Simulation summary

Task: estimate the r²SCAN+rVV10 result for amorphous Si59Ba28Mg13 oxynitride with 43% N (remark: a learned potential made the glass; this method failed its lab check; its conductivities tend to be low).
Answer: κ_AF(600 K) 0.787 W/(m·K)